crystal  space group  theory  remark  result
tetragonal VCu₂  I4/mmm  DFT (r2SCAN)  -  ρλ along the worst axis 9.89 ×10⁻¹⁶ Ω m²
orthorhombic C₅H₇N₃  P2₁2₁2₁  r²SCAN+rVV10  -  bulk modulus B 18 GPa
orthorhombic InP₅  Pmc2₁  r²SCAN + spin-orbit coupling  The undoped crystal's own electrons and holes change the coefficient by 10 μV/K or more up to 10¹⁸ per cm³ at 600 K and up to 10¹⁹ at 900 K, and the second set's often at heavier doping and lower temperature too. Those values hang on the gap, and on giving electrons and holes the same relaxation time. r2SCAN usually makes a gap too narrow. HSE06 gives these bands a gap of 0.90 eV  undoped conductivity σ along lattice vector c divided by scattering time τ at 300 K 7.5e-06 ×10¹⁸ per Ω m s; undoped conductivity σ along lattice vector c divided by scattering time τ at 600 K 0.014 ×10¹⁸ per Ω m s; undoped conductivity σ along lattice vector c divided by scattering time τ at 900 K 0.24 ×10¹⁸ per Ω m s
orthorhombic CaAg(111)/hexagonal V₂AlC(0001) junction  -  r²SCAN+rVV10  -  work of separation 2.45 J m-2; smallest cross-interface atomic separation 2.63 Å; Φ(CaAg) − Φ(V₂AlC) -1.75 eV